DFT results

Compound  Space group  Theory  Remark  Result
CuPt4  I4/m  r2SCAN meta-GGA  -  a-axis lattice constant 6.132 Å; unit cell dimension c 3.890 Å; volumetric mass density 19.16 g/cm^3; mean distance to the closest neighbouring atom 2.701 Å; minimum first-shell distance around Cu 2.713 Å; distance from Cu to its farthest first-shell neighbor 2.751 Å
CH4  I-43m  HSE06+D3  doubtful: two programs disagree under rev-vdW-DF2  a-axis lattice constant 4.542 Å